DFT results

* La3IrSe2 [Fddd]: r2SCAN+rVV10 plasma energy 1.71 eV, root-mean-square Fermi velocity 2.34 ×10⁵ m/s, ρ·λ 43.5 ×10⁻¹⁶ Ω m², ωp,min 0.90 eV, ħω_p (max) 2.15 eV, ρλ product along the best axis 27.7 ×10⁻¹⁶ Ω m²
* Ir₄Y₃Ge₁₃ [Pm3̄n]: r2SCAN minimum Ir–Ge interatomic distance 2.49 Å, minimum Ge–Ge interatomic distance 2.59 Å, minimum Y–Ge interatomic distance 3.13 Å
* fcc NbH₂: r2SCAN upper limit of the phonon spectrum 1401 cm-1, average phonon frequency 876 cm-1, Debye temperature from the first moment of the phonon density of states 1681 K, maximum phonon gap width Δω_max 840 cm-1, zero-point vibrational energy (ZPVE) 163.0 meV per atom, specific heat cv at 298 K 0.300 J/g·K
* BeLuCsSe₃ [Cmcm]: r2SCAN+rVV10 me* 0.53 mₑ